DFT results

C12H12N2S2 [P21/c] was studied in r²SCAN+rVV10, where its electron effective mass equals 3.10 m₀.
Within r²SCAN+U, NbMnLaCaO₆ [Pc] is found to have a maximum local magnetic moment of 4.19 Bohr magnetons, a μ_0M of 0.00 T and a lowest energy among non-FM spin configurations, referenced to FM of -7 meV per magnetic atom.
Within r²SCAN+rVV10 with HSE06 band edges, the V_{Ca} defect in Sn₂Ca₅As₆ [Pbam] (site 4g at 0.13 0.57 0, in the growth that favours it most) is found to have a ΔH_f (E_F = E_VBM + E_g/2) of 0.98 eV.
Within r²SCAN+U, NiVB₂O₆ [P-1] is found to have an E above hull of 14 meV/atom and a volumetric mass density of 4.30 g/cm3.
Within r2SCAN, VNi5Zn4 [P4/mmm] (remark: metallic, and in good metals electrons carry most of the heat) is found to have a B/G ratio of 2.40, a P-wave velocity V_P of 5.67 km s⁻¹, a v_t of 2.93 km s⁻¹, an average speed of sound of 3.29 km s⁻¹, a T_Debye of 432 K and a minimum lattice thermal conductivity κ_min of 1.3 W/m·K.
Within MACE-MPA-0 (machine-learned potential), CaSr₃BaTe₅ [Cm] is found to have an incompressibility of 34 GPa.
Within r2SCAN, a (01-12) slab of LiNbF₆ (lithium hexafluoroniobate) [R-3] (outermost layer F, subsurface 2 F) is found to have an outward relaxation of surface F atoms relative to the slab center of 0.09 Å.
Within PBEsol, SnNbZr [I4/mmm] (+2% biaxial strain in the (110) plane) is found to have a lowest zone-center optical phonon frequency (negative if imaginary) of 82.17 cm-1.
In the lab, ZnTe (F-43m) shows a formation enthalpy of -120 kJ/mol, or -0.624 eV/atom (zincblende (B3), 298 K). cubic zinc telluride was studied in RPBE, where its heat of formation equals -0.5 eV per atom.
Hole carriers in chalcopyrite magnesium silicon arsenide was studied in HSE06 + SOC, where its Seebeck coefficient S at T = 900 K and doping concentration 1e+18 cm⁻³ equals 664 μV/K, its Seebeck coefficient S at T = 900 K and doping concentration 1e+19 cm⁻³ equals 468 μV/K, its Seebeck coefficient S at T = 900 K and doping concentration 1e+20 cm⁻³ equals 287 μV/K and its Seebeck coefficient S at T = 900 K and doping concentration 1e+21 cm⁻³ equals 142 μV/K.
Rb3Na2OsO6 [C2/m] was studied in r2SCAN, where its V/N equals 16 Å^3/atom.
Within r²SCAN+U and HSE06, brownmillerite-type Fe₂Sr₂O₅ [Ima2] is found to have a stiffness coefficient c44 of 52.0 GPa, a stiffness coefficient c55 of 62.6 GPa and a stiffness coefficient c66 of 67.7 GPa.
Within r²SCAN+rVV10, ThBaLi₂Br₈ [P2/m] is found to have an E above hull of 101 meV/atom, an atomization energy per atom of 3.91 eV per atom, a volumetric mass density of 4.21 g/cm3 and a formation energy with SOC of -1.938 eV per atom.
GaAuY [C2/m] was studied in r2SCAN, where its DOS at E_F equals 0.33 per eV per atom.
Within r2SCAN, 6H-zinc monosulfide [P6₃mc] (at 600 K) is found to have a κ_lat of 12 W/m·K, a phonon thermal conductivity of the isotopically pure crystal of 13 W/m·K, a lattice thermal conductivity at a grain size of 100 nm of 5.6 W/m·K, a lattice component of thermal diffusivity of 6.0 mm²/s, an isochoric heat capacity Cv of 2.06 MJ/(m³ K) and a mode-heat-capacity-weighted average anharmonic linewidth as a percentage of frequency of 4.1.
The Zr_{La} defect in GaLa₂N₃ [C2/c] (site 8f at 0.24 0.21 0.85, in equilibrium with the phases into which the crystal would decompose) was studied in r²SCAN with HSE06 band edges (remark: further charges may be stable), where its ΔH_f (E_F = E_VBM + E_g/2) equals 1.18 eV.
Mn₄GeC₂As [P-6m2] was studied in r2SCAN, where its volume-normalized absorption cross section of a small nanosphere in water (400–700 nm) equals 11 μm²/μm³ and its volume-normalized absorption cross section of a small nanosphere in water (700–1350 nm) equals 4.4 μm²/μm³.
Within r2SCAN, LaSn2 [Cmmm] is found to have an incompressibility of 50 GPa.
Al₂NiMn [P4/mmm] was studied in r2SCAN, where its interband ε_2 at 0.5 eV equals 48, its interband ε_2 at 0.75 eV equals 29, its interband ε_2 at 1 eV equals 23, its interband ε_2 at 1.25 eV equals 20, its interband ε_2 at 1.5 eV equals 15 and its interband ε_2 at 2 eV equals 11.
Within r2SCAN, Ca6ZrSe8 [Fm-3m] is found to have a computed minimum direct energy gap of 2.044 eV.
AuScSb₂ [Cm] was studied in r2SCAN, where its density of states at the Fermi level with spin-orbit coupling equals 0.35 per eV per atom.
Within r2SCAN, V₃MgCu₄KO₁₃ [P2₁/m] is found to have a m_h* along a of 7.2 m₀ and a b-axis hole effective mass of 45 m₀.
Within r²SCAN+rVV10, NaI(110) [Fm-3m] grown on CdS(10-10) [P6₃mc] is found to have a work of separation W_sep of 0.318 J/m², a closest atomic contact across the interface of 2.77 Å and an interface dipole Δ of -0.674 eV.
Al₃Mn [P-6m2] was studied in r2SCAN, where its incompressibility equals 94 GPa.
Within r2SCAN, PtCo₃ [I4/mmm] is found to have a stiffness coefficient c11 of 255 GPa, a stiffness coefficient c12 of 191 GPa, a stiffness coefficient c13 of 173 GPa, a stiffness coefficient c33 of 296 GPa, a stiffness coefficient c44 of 123 GPa and a stiffness coefficient c66 of 160 GPa.
Ag₂RhY₃ [P-3m1] was studied in r2SCAN, where its spectral reflectance R(λ) at 450 nm equals 39 %, its spectral reflectance R(λ) at 550 nm equals 40 %, its spectral reflectance R(λ) at 633 nm equals 50 % and its spectral reflectance R(λ) at 650 nm equals 54 %.
Within r2SCAN, SrRu2BP [I4mm] (remark: metallic, and in good metals electrons carry most of the heat) is found to have a B/G ratio of 1.64, a P-wave velocity V_P of 5.21 km s⁻¹, a v_t of 3.02 km s⁻¹, an average speed of sound of 3.36 km s⁻¹, a T_Debye of 386 K and a minimum lattice thermal conductivity κ_min of 0.93 W/m·K.
Within r²SCAN with HSE06 band edges, Zn on Ga's site in wurtzite GaP [P63mc] (in the growth that favours it most) is found to have a defect formation energy at the valence band maximum (q = 0) of 0.80 eV and a defect formation energy at the valence band maximum (q = -1) of 0.86 eV.
Within r2SCAN, DyAl2 [Fd-3m] is found to have a stiffness coefficient c11 of 192 GPa, a stiffness coefficient c12 of 35.2 GPa and a stiffness coefficient c44 of 60.6 GPa.
BaSrAl4S8 [C222] (+1% biaxial strain in the (100) plane) was studied in PBEsol, where its energy relative to the unstrained structure equals 1.126 meV/atom and its average in-plane stress (tensile positive) equals 0.725 GPa.
Within r2SCAN, Ti₂HfC₂ [R-3m] is found to have a plasma energy of 3.26 eV, a √⟨v_F²⟩ of 3.21 ×10⁵ m/s, a ρ·λ of 16.2 ×10⁻¹⁶ Ω m², a ħω_p,min of 2.77 eV, a Drude plasma energy (maximum over directions) of 3.48 eV and a figure of merit ρλ along the optimal transport axis of 14.6 ×10⁻¹⁶ Ω m².
Free carriers (electrons) in CdBeGe₂P₄ [I-4] was studied in r²SCAN + SOC, where its Seebeck coefficient S at T = 300 K and doping concentration 1e+18 cm⁻³ equals -409 μV/K, its Seebeck coefficient S at T = 300 K and doping concentration 1e+19 cm⁻³ equals -224 μV/K, its Seebeck coefficient S at T = 300 K and doping concentration 1e+20 cm⁻³ equals -102 μV/K and its Seebeck coefficient S at T = 300 K and doping concentration 1e+21 cm⁻³ equals -54 μV/K.